Calculated properties

## Al2 Cs2 Ge1 Si1 (P4mm)
r²SCAN results
plasma frequency: 2.05 eV
rms Fermi velocity: 5.39 ×10⁵ m/s
resistivity times mean free path: 69.9 ×10⁻¹⁶ Ω m²
lowest plasma frequency: 0.26 eV
highest plasma frequency: 2.50 eV
resistivity times mean free path along best axis: 47.0 ×10⁻¹⁶ Ω m²

## V(110) on CaF2(110) (fluorite structure)
r2SCAN+rVV10 results
spacing: 2.29 Å

## R-3 CaSnO3(01-12) on Amm2 KNbO3(100), fit 2
r2SCAN+rVV10 results
work of separation: 0.848 J/m²
shortest distance across: 2.30 Å
interface dipole: 1.04 eV

## As1 In4 P1 Sb2 (Amm2)
GGA-PBEsol results
elastic Debye temperature: 217.4 K

## Gd1 O3 Ti1 (Pnma)
r2SCAN+rVV10 results
density: 7.22 g/cm³
energy above competing phases: -13 meV/atom
cohesive energy: 7.11 eV/atom

## Cd2 F2 O3 Se1 (Pnma)
r2SCAN shifted to the HSE06 gap results
onset of direct absorption at 1 per μm: 5.30 eV
calculated onset above band gap: 0.27 eV
onset of direct absorption at 10 per μm: 5.66 eV
direct absorption at 589 nm: 0.00 per μm
efficiency of an ideal solar cell 0.5 μm thick by direct absorption: 0.0 %

## TlSe-type InGaTe2, pressurized to 4 GPa
vdW-DF3-opt1 results
lowest optical phonon at the zone centre (negative if imaginary): 34.30 cm⁻¹

## TiP4O12 (C2/c)
r2SCAN shifted to the HSE06 gap results
refractive index at long wavelengths: 1.71
electronic permittivity: 2.93
refractive index at 589 nm: 1.75
birefringence at long wavelengths: 0.088
birefringence at 589 nm: 0.108
Abbe number: 28